Simulation summary

We ran r²SCAN+rVV10 on PdPtSe$_2$ [Pmna] and found that its total magnetic moment per formula unit is 0.00 μB. When MgTiTeO6 [P42nm] is calculated with r2SCAN, the total spin moment is 0.00 μB per formula unit. We ran PBE on InPt$_{2}$Dy [P6$_{3}$/mmc] (remark: 4f moments left out) and found that its total magnetic moment per formula unit is 0.00 μB. We ran PBE on Mg$_2$SiS$_4$ [I-42m] and found that its magnetic moment is 0.00 μB/formula unit. We ran MS-B86bl on Zn$_2$CrAl$_3$O$_8$ [R-3m] (remark: other calculations of this phase find no net moment) and found that its net magnetic moment is 3.00 μB per formula unit. When KYSiS$_4$ [P2$_1$] is calculated with r2SCAN, the magnetic moment per formula unit is 0.00 μB. When Na$_2$MnGe$_2$Se$_6$ [I4/mcm] is calculated with r²SCAN+rVV10, the total spin moment is 0.00 μB per formula unit. We ran HSE06 on AgIn$_5$Te$_8$ [P-42m] and found that its total spin moment is 0.00 μB/formula unit. When Na2PdF5 [P21/c] is calculated with r²SCAN+rVV10, the total spin moment per formula unit is 0.00 μB. When U$_2$SbN$_2$ [P-3m1] is calculated with HSE12 (remark: another spin order may be lower), the total magnetic moment is 3.21 μB per formula unit. When La$_2$Hf$_3$Nb$_2$N$_7$ [Pm] is calculated with r2SCAN, the total magnetic moment is 0.00 μB per formula unit. When AgCo$_2$NiF$_8$ [Cmmm] is calculated with r²SCAN+rVV10 (remark: not the ground state), the net moment is 9.0 μB/formula unit.